Simulation summary

Formula	Symmetry	System	Method	Remark	Result
monoclinic Pt2CuAl5	Pm, #6	on the lattice of Ni2CuAl5	DFT (PBEsol)	-	room-temperature resistivity 15 μΩ-cm
triclinic C19H16O2	P-1, #2	-	hybrid DFT (HSE06)	-	calculated min. direct gap 3.98 eV; calculated band gap in the presence of spin-orbit coupling 3.93 eV
rhombohedral Nb6Zn7	R-3m, #166	-	DFT (r2SCAN)	-	largest phonon frequency in the Brillouin zone 298 cm⁻¹; phonon band center 174 cm⁻¹; Debye temperature ΘD based on the mean phonon frequency ⟨ω⟩ 334 K; width of the widest forbidden frequency range between phonon bands 0 cm⁻¹; zero-point vibrational energy 32.3 meV/atom; specific heat capacity at constant volume cV (T = 298 K) 0.300 J/g·K
monoclinic La8CoPd2	C2/m, #12	-	DFT (r2SCAN)	-	V/N 32 Å³/atom
Ag2MgSiSe3S	Cm	N on S's site, in the growth that favours it most	r2SCAN with HSE06 band edges	further charges may be stable	formation energy with the Fermi level at midgap 2.20 eV
tetragonal hafnium titanate	I41md, #109	-	DFT (r2SCAN)	-	dominant Raman mode frequency 619 cm⁻¹; percentage contribution of the strongest mode to the total integrated Raman intensity 24; scattering efficiency of the strongest Raman line 380 ×10⁻⁹ per cm per sr; differential Raman cross section per unit volume summed over all lines 1600 ×10⁻⁹ per cm per sr; mean optical dielectric constant 5.57
SnSb2Se5	P1	-	r2SCAN+rVV10	-	shear modulus μ 5.7 GPa; Young's modulus 14.8 GPa; Poisson coefficient 0.30; density ρ 4.73 g/cc; incompressibility K 10.6 GPa; universal elastic anisotropy index 5.7
Hg3ZnS4	P-43m	S vacancy, in the growth that favours it most	r2SCAN+rVV10 with HSE06 band edges	-	energy of formation for net charge +2 with the electron chemical potential at the VBM -0.31 eV; energy of formation for net charge 0 with the electron chemical potential at the VBM 1.03 eV; energy of formation for net charge -1 with the electron chemical potential at the VBM 2.79 eV; energy of formation for net charge -2 with the electron chemical potential at the VBM 4.08 eV
YScAg4	Cmmm	-	DFT (r2SCAN)	-	L* (CIELAB colour) 78; CIELAB red-green coordinate a* -6; CIELAB b* 14; chroma C* 15
Ca3InSbO7	I4mm	-	hybrid DFT (HSE06)	-	formation energy -2.2 eV atom⁻¹
rhombohedral Ba3CaPdO6	R-3c, #167	-	hybrid DFT (HSE06)	-	calculated band gap Eg 3.5 eV
Sr3CaSe4	Cmmm	-	hybrid DFT (HSE06)	-	ε_inf 4.73; refractive index 2.17; optical anisotropy Δn 0.001; normal-incidence reflectivity from ε∞ 0.137; electronic polarizability 31.0 Å³ per formula unit
tetragonal Cu2GeTe4	I-42m, #121	-	r2SCAN+rVV10	-	unscreened plasma energy of the conduction electrons 3.62 eV; lowest principal unscreened plasma frequency 3.44 eV; lowest plasmon energy 16.41 eV; percentage of solar radiation absorbed by an opaque slab 55 %; luminous transmittance T_lum for a 10 nm thin film 64 %; hyperbolic bandwidth 0.00 eV
triclinic BeCu2PbTe4	P1, #1	-	hybrid DFT (HSE06)	-	DOS within ~0.4 eV of EF 0.223 states/eV per atom
triclinic CeHf7O16	P1, #1	-	hybrid DFT (HSE06)	-	V/N 11 Å³/atom
Mo2Ru5Zn3	Cmcm	-	DFT (r2SCAN)	-	K0 228 GPa